Experimental results

compound	Sommerfeld coefficient (experimental) [mJ/(mol K²)]
CeSi1.8 (magnetically ordered below 9.0 K)	229.9
Cu	0.687
UGa3 (Pm-3m, powder, Cu3Au type, compacted powder)	52
Au	0.75
Rh17S15	110.02
CePt3Si (CePt3B type, normal state, from high-field data)	360
Ga	0.596
Ba(Fe0.92Co0.08)2As2 (normal state, annealed, lattice part subtracted using BaFe2As2)	22